- IrKRb2F6 (space group #12): r²SCAN shifted to the HSE06 gap onset of direct absorption at 1 per μm 5.03 eV, calculated onset above band gap 0.25 eV, onset of direct absorption at 10 per μm 9.09 eV, direct absorption at 589 nm 0.00 per μm, efficiency of an ideal solar cell 0.5 μm thick by direct absorption 0.0 %
- Re2CoRa4O12 (space group #166): r²SCAN+U shifted to the HSE06 gap onset of direct absorption at 1 per μm 3.09 eV, calculated onset above band gap 0.31 eV, onset of direct absorption at 10 per μm 3.37 eV, direct absorption at 589 nm 0.00 per μm, efficiency of an ideal solar cell 0.5 μm thick by direct absorption 3.7 %
- ZnCaBaF6 (space group #74): r²SCAN shifted to the HSE06 gap onset of direct absorption at 1 per μm 8.54 eV, calculated onset above band gap 1.40 eV, onset of direct absorption at 10 per μm 9.24 eV, direct absorption at 589 nm 0.00 per μm, efficiency of an ideal solar cell 0.5 μm thick by direct absorption 0.0 %
- TlBiF6 (space group P-31c): r²SCAN shifted to the HSE06 gap onset of direct absorption at 1 per μm 4.16 eV, calculated onset above band gap 0.22 eV, onset of direct absorption at 10 per μm 4.38 eV, direct absorption at 589 nm 0.00 per μm, efficiency of an ideal solar cell 0.5 μm thick by direct absorption 0.0 %
- C17H13BrO2Se (space group #2): r²SCAN+rVV10 shifted to the HSE06 gap onset of direct absorption at 1 per μm 3.83 eV, calculated onset above band gap 0.47 eV, onset of direct absorption at 10 per μm 3.89 eV, direct absorption at 589 nm 0.00 per μm, efficiency of an ideal solar cell 0.5 μm thick by direct absorption 0.3 %
- RbNb3O8 (space group Pmmn): r²SCAN shifted to the HSE06 gap onset of direct absorption at 1 per μm 4.40 eV, calculated onset above band gap 0.31 eV, onset of direct absorption at 10 per μm 4.75 eV, direct absorption at 589 nm 0.00 per μm, efficiency of an ideal solar cell 0.5 μm thick by direct absorption 0.0 %
- LiPbPuCl6 (space group P-31c): r²SCAN+rVV10 shifted to the HSE06 gap onset of direct absorption at 1 per μm 3.83 eV, calculated onset above band gap 0.30 eV, onset of direct absorption at 10 per μm 5.62 eV, direct absorption at 589 nm 0.00 per μm, efficiency of an ideal solar cell 0.5 μm thick by direct absorption 0.3 %
- NaBa4B10O18BrF2 (space group P21/c): r²SCAN shifted to the HSE06 gap onset of direct absorption at 1 per μm 6.47 eV, calculated onset above band gap 0.19 eV, onset of direct absorption at 10 per μm 7.74 eV, direct absorption at 589 nm 0.00 per μm, efficiency of an ideal solar cell 0.5 μm thick by direct absorption 0.0 %
- ScOF (space group P41212): r²SCAN shifted to the HSE06 gap onset of direct absorption at 1 per μm 6.50 eV, calculated onset above band gap 0.36 eV, onset of direct absorption at 10 per μm 6.57 eV, direct absorption at 589 nm 0.00 per μm, efficiency of an ideal solar cell 0.5 μm thick by direct absorption 0.0 %
- K3LaTb2Se6 (space group C2/m): r²SCAN+rVV10 shifted to the HSE06 gap (remark: 4f levels left out) onset of direct absorption at 1 per μm 3.38 eV, calculated onset above band gap 0.58 eV, onset of direct absorption at 10 per μm 3.53 eV, direct absorption at 589 nm 0.00 per μm, efficiency of an ideal solar cell 0.5 μm thick by direct absorption 1.6 %
- NiLuF6 (space group #12): r²SCAN+U shifted to the HSE06 gap onset of direct absorption at 1 per μm 3.05 eV, calculated onset above band gap 0.28 eV, onset of direct absorption at 10 per μm 3.27 eV, direct absorption at 589 nm 0.00 per μm, efficiency of an ideal solar cell 0.5 μm thick by direct absorption 3.7 %
- C22H28Cd3N2O14P2 (space group #2): r²SCAN+rVV10 shifted to the HSE06 gap onset of direct absorption at 1 per μm 4.79 eV, calculated onset above band gap 0.00 eV, onset of direct absorption at 10 per μm 4.83 eV, direct absorption at 589 nm 0.00 per μm, efficiency of an ideal solar cell 0.5 μm thick by direct absorption 0.0 %